Calculated properties

We ran r2SCAN on Nb$_5$Mn [P4/mmm] and found that its net magnetic moment is 1.28 μB/formula unit.
We ran r2SCAN+rVV10 on Gd$_2$SnS$_5$ [Pbam] and found that its total spin moment is 0.00 μB per formula unit.
We ran PBEsol on Mn4Co2GaSi [P-4m2] (remark: doubtful; another spin order may be lower) and found that its net magnetic moment is 5.00 μB/formula unit.
When Hf$_4$V$_3$C$_3$Cl$_8$ [P$\bar{3}$m1] is calculated with r2SCAN, the total spin moment is 0.00 μB/formula unit.
We ran r2SCAN+rVV10 on Rb$_2$TiTe$_2$Se [Cmc2$_1$] and found that its net moment is 0.00 μB/formula unit.
We ran HSE06 on TlSmW$_2$O$_8$ [C2/c] (remark: 4f moments left out) and found that its total magnetic moment is 0.00 μB/formula unit.
When BaPbCu$_4$O$_4$ [P2/c] is calculated with r2SCAN, the magnetic moment is 0.00 μB/formula unit.
When CrPt$_4$ [P$\bar{1}$] is calculated with r2SCAN, the total moment μ$_{tot}$ is 0.00 μB per formula unit.
We ran PBE on CoAgCu2 [P2] (remark: another spin order may be lower) and found that its magnetic moment per formula unit is 1.62 μB.
We ran r2SCAN+rVV10 on ZrMoAl$_6$ [P4/mmm] and found that its net moment per formula unit is 0.00 μB.
We ran r2SCAN+rVV10 on GdB [Cmcm] and found that its magnetic moment is 0.00 μB per formula unit.
We ran r2SCAN on Na$_2$CoSn$_5$ [C2] and found that its magnetic moment per formula unit is 0.00 μB.
When BeAl$_2$S$_4$ [I$\bar{4}$] is calculated with r2SCAN, the total magnetic moment is 0.00 μB/formula unit.
When Sr$_2$Mn$_2$OSe$_2$F$_2$ [I4/mmm] is calculated with r2SCAN, the total magnetic moment is 0.00 μB per formula unit.
We ran AM05 on NbCoNiSi$_2$ [F222] and found that its net moment is 0.15 μB/formula unit.
When AgF$_3$ (silver trifluoride) [Im$\bar{3}$] is calculated with r2SCAN, the magnetic moment per formula unit is 0.00 μB.
When Y8Si11 [Imm2] is calculated with r2SCAN, the total moment μ$_{tot}$ is 0.00 μB per formula unit.
When FeSb$_3$ (iron triantimonide) [Im$\bar{3}$] is calculated with revPBE (remark: other calculations of this phase find no net moment), the total spin moment is 1.00 μB per formula unit.
We ran PBE on Li$_5$OBr$_3$ [Pmm2] and found that its magnetic moment per formula unit is 0.00 μB.
We ran r2SCAN+rVV10+SOC on 2H-VTe2 [P63/mmc] (remark: other calculations of this phase find no net moment) and found that its total moment μ$_{tot}$ is 1.00 μB per formula unit.
We ran r2SCAN+rVV10 on RbTaI$_6$ [R$\bar{3}$] and found that its total moment μ$_{tot}$ is 0.00 μB per formula unit.
When LaAgTa$_4$O$_{12}$ [Amm2] is calculated with r2SCAN, the total moment μ$_{tot}$ is 0.00 μB per formula unit.
We ran SCAN on D019 Fe3Sn [P63/mmc] and found that its net magnetic moment is 7.86 μB/formula unit.
We ran rVV10 on YTiBr$_6$ [R3] (remark: another spin order may be lower) and found that its total moment μ$_{tot}$ is 1.00 μB per formula unit.
When TaMo$_2$ [I4/mmm] is calculated with r2SCAN+rVV10, the total spin moment is 0.00 μB/formula unit.
We ran r2SCAN+rVV10 on Fe3Al4 [I4/mmm] and found that its magnetic moment is 5.75 μB per formula unit.
When Li$_7$CuCo$_8$C$_{32}$O$_{32}$ [R3m] is calculated with r2SCAN, the net moment per formula unit is 0.00 μB.
When RhIrCu2Zn4 [P4/mmm] is calculated with r2SCAN, the net magnetic moment is 0.00 μB/formula unit.
When NaPb$_2$FeO$_6$ [Pm] is calculated with r2SCAN+U, the net magnetic moment is 0.00 μB per formula unit.
When Na$_2$RuIrO$_6$ [R3] is calculated with r2SCAN+rVV10 (remark: the magnetic order is undecided), the magnetic moment is 0.00 μB per formula unit.
We ran rev-vdW-DF2+SOC on Fe6N [P-31m] (remark: another spin order may be lower) and found that its magnetic moment per formula unit is 11.47 μB.
When layered lithium niobite is calculated with r2SCANh, the magnetic moment per formula unit is 0.00 μB.